Calculated properties

At the r2SCAN+U level, Cr2VO5 (P21/c) shows a total magnetic moment per atom of 0.00 Bohr magnetons per atom.
At the r2SCAN+U+rVV10 level, potassium cobalt ruthenium chloride (KCoRuCl6) (C2) shows a total magnetic moment per atom of 0.00 Bohr magnetons per atom.
According to r2SCAN+rVV10, Al(NH3)(NH2)F2 (Pc) has a total magnetic moment per atom of 0.00 Bohr magnetons per atom.
At the r²SCAN level, a (100)-oriented surface of europium rhodium silicide (EuRhSi3) (I4mm) (slab thickness = 6.2 Å) shows a total magnetic moment per atom of 1.38 Bohr magnetons per atom.
At the r²SCAN level, LiZrTiTaC2S2 (R-3m) shows a total magnetic moment per atom of 0.00 Bohr magnetons per atom.
According to HSE, La3TiAl2O9 (P-3m1) (at 3 GPa) has a total magnetic moment per atom of 0.07 Bohr magnetons per atom.
According to r²SCAN, intermetallic Ni4Sn (R-3m) (in the Cu4Sn lattice) has a total magnetic moment per atom of 0.52 Bohr magnetons per atom.
According to r²SCAN, intermetallic BaCaMg (P4/nmm) has a total magnetic moment per atom of 0.21 Bohr magnetons per atom.
At the r²SCAN level, Ba6Re2N6O (R-3) (+0.8% biaxial strain parallel to (0001)) shows a total magnetic moment per atom of 0.05 Bohr magnetons per atom.
At the r2SCAN+U level, rubidium iron fluoride (RbFeF4) (Pbcm) shows a total magnetic moment per atom of 0.00 Bohr magnetons per atom.
At the r2SCAN+U level, CuCoP2O7 (P1) shows a total magnetic moment per atom of 0.00 Bohr magnetons per atom.
At the r²SCAN level, potassium sodium titanium fluoride (KNaTiF6) (P4/nmm) shows a total magnetic moment per atom of 0.00 Bohr magnetons per atom.
At the r²SCAN level, CoGa2S4 (I-4) shows a total magnetic moment per atom of 0.00 Bohr magnetons per atom.
At the r²SCAN level, Sc5Co2Pd (I4/mcm) shows a total magnetic moment per atom of 0.00 Bohr magnetons per atom.
According to r2SCAN+rVV10, Pt(SO4)2 (C2/m) has a total magnetic moment per atom of 0.00 Bohr magnetons per atom.
At the GGA-PBEsol level, intermetallic Sc2Fe7 (C2/m) shows a total magnetic moment per atom of 1.47 Bohr magnetons per atom.
According to HSE06+D3, AgF2 (Fmm2) has a total magnetic moment per atom of 0.00 Bohr magnetons per atom.
According to r2SCAN+U, silver nickel fluoride (Ag4Ni2F9) (C2/c) has a total magnetic moment per atom of 0.20 Bohr magnetons per atom.
At the HSE level, intermetallic WNi7 (Fm-3m) (ε = +2.4% along [111], all other strain components zero) (remark: doubtful) shows a total magnetic moment per atom of 0.15 Bohr magnetons per atom.
According to r²SCAN, Ba8Ag2Au (C2/m) has a total magnetic moment per atom of 0.05 Bohr magnetons per atom.
At the r²SCAN level, niobium manganese gallium carbide (Nb3MnGa2C2) (P3m1) shows a total magnetic moment per atom of 0.37 Bohr magnetons per atom.
At the r2SCAN+rVV10 level, AcSiSe3 (P21/c) shows a total magnetic moment per atom of 0.00 Bohr magnetons per atom.
According to HSE, Tl2Si2O5 (Fm-3m) has a total magnetic moment per atom of 0.00 Bohr magnetons per atom.
At the r²SCAN level, intermetallic Zr3MnPd12 (P4/mmm) shows a total magnetic moment per atom of 0.00 Bohr magnetons per atom.